DFT results

We ran r2SCAN on Mg3ScLa12 (space group #123) and found that its compression modulus is 28 GPa.